Computed values

compound & space group & system & method & result \\
\hline
SrAlGeH & #156 & temperature: 300, bands: hse06, carriers: holes, doping: 19 & perturbation theory (r²SCAN) & ε$_∞$ used in AMSET 11.4 \\
SrH2 & P63/mmc & - & r2SCAN & ε$_∞$ used in AMSET 4.3; hole deformation potential 1.2 eV; p-type zT_max at 300 K for an assumed κ$_{lat}$ 0.50; second-best-axis μ$_p$ at 300 K computed with AMSET 876 cm²/Vs; fraction of hole scattering due to polar phonons in the pure crystal at 300 K 95 %; electrical conductivity σ computed with AMSET for 10¹⁹ cm⁻³ hole doping at 300 K 409 S/cm \\
Li2HgSnTe4 & I-42m, No. 121 & - & r2SCAN & ε$_∞$ used in AMSET 8.2; electron deformation potential 1.9 eV \\